orthorhombic yttrium rhodium silicide Y3Rh6Si5 in #59
functional: r2SCAN
worst-axis ρ0λ: 35.9 ×10⁻¹⁶ Ω m²